{"formula": "zinc-blende ZnS", "case": "at p = 2.5 GPa", "xc": "GGA-PBEsol", "incompressibility [GPa]": 91, "experiment": "ZnS (zincblende, F-43m) at ambient pressure: bulk modulus 77.6 GPa"}
{"formula": "NiAsSe", "sg": "P2₁3", "xc": "r²SCAN", "incompressibility [GPa]": 109}
{"formula": "UNa₂O₄", "sg": "Cmmm", "xc": "r²SCAN+rVV10", "incompressibility [GPa]": 47}
{"formula": "Ga₂PBi", "sg": "I4̄2d", "xc": "PET-OMAD-S (machine-learned potential)", "incompressibility [GPa]": 55}
{"formula": "TiCuCoAl", "sg": "P4mm", "xc": "PET-OMat-S (machine-learned potential)", "incompressibility [GPa]": 137}
{"formula": "PdLa", "sg": "Cmcm", "xc": "PET-OMAD-S (machine-learned potential)", "remark": "doubtful: it relaxed to a cell whose proportions differ from the given one's by over 8%", "incompressibility [GPa]": 63}
{"formula": "chalcopyrite AlCuS₂", "sg": "I4̄2d", "xc": "GGA-PBEsol", "incompressibility [GPa]": 91, "experiment": "bulk modulus 99 GPa (chalcopyrite)"}
{"formula": "antifluorite Li₂Se", "sg": "Fm3̄m", "case": "(001) biaxial strain, ε = +1.5%", "xc": "GGA-PBEsol", "incompressibility [GPa]": 32}
{"formula": "CuRuTi₂", "sg": "P4mm", "xc": "GGA-PBEsol", "incompressibility [GPa]": 170}
{"formula": "Ir", "xc": "PET-OMAD-S (machine-learned potential)", "incompressibility [GPa]": 386, "experiment": "bulk modulus 358 GPa (298 K)"}
{"formula": "Al2PAs", "sg": "R3m", "xc": "SevenNet-l3i5 (machine-learned potential)", "incompressibility [GPa]": 77}
{"formula": "LiMgAgSn", "sg": "F-43m", "xc": "GGA-PBEsol", "incompressibility [GPa]": 59}